Computed values

HSE06+BSE predicts that PdCs₂H₆ (Fm3̄m, #225) has a lowest optically allowed excitonic transition energy of 3.634 eV and a real part of the complex refractive index at 589 nm with excitonic effects of 1.933.

r2SCAN+SOC gives Sn₂ZnCdAs₄ (I4̄, #82) (remark: The undoped crystal's own electrons and holes change the coefficient by 10 μV/K or more up to 10¹⁸ per cm³ at 300 K, up to 10¹⁹ at 600 K and up to 10²⁰ at 900 K, and the second set's often at heavier doping and lower temperature too. Those values, of which some even have their sign reversed, hang on the gap, and on giving electrons and holes the same relaxation time. r2SCAN usually makes a gap too narrow. HSE06 gives these bands a gap of 0.45 eV) an intrinsic Seebeck coefficient at 300 K with DOS scattering of -87 μV K⁻¹, an intrinsic Seebeck coefficient at 600 K with DOS scattering of -36 μV K⁻¹ and an intrinsic Seebeck coefficient at 900 K with DOS scattering of -26 μV K⁻¹.

r2SCAN+U predicts that WCoLaNaO₆ (P2₁, #4) has a mean vibrational wavenumber of the Na sublattice of 156 cm^-1, a mean vibrational wavenumber of the La sublattice of 134 cm^-1, a mean vibrational wavenumber of the Co sublattice of 209 cm^-1, a mean vibrational wavenumber of the W sublattice of 195 cm^-1 and a mean vibrational wavenumber of the O sublattice of 421 cm^-1.

HSE06 hybrid DFT predicts that interstitial Li in antifluorite Mg2Ge (Fm-3m) has an ε(0/+) − Ev of 0.51 eV and an Ec − ε(0/+) of 0.00 eV.

r2SCAN meta-GGA gives Bi4Ir6O19 (I23) a spin contribution to the total magnetic moment with SOC of 1.14 μB per formula unit.

r2SCAN+U gives Fe₂Sr₂O₅ (Pbam, #55) a second-order elastic constant C11 of 202 GPa, a second-order elastic constant C12 of 60.7 GPa, a second-order elastic constant C13 of 96.4 GPa, a second-order elastic constant C22 of 179 GPa, a second-order elastic constant C23 of 123 GPa and a second-order elastic constant C33 of 176 GPa.

r2SCAN meta-GGA predicts that MnMg₂N₂ (C2/m, #12) (for T = 600 K) has a frequency at which the normalised accumulated lattice thermal conductivity reaches 50% of 86 cm^-1 and a frequency at which the normalised accumulated lattice thermal conductivity reaches 90% of 281 cm^-1.

RS-DDH predicts that InBiTe2 (R3m) has a calculated bandgap of 0.55 eV.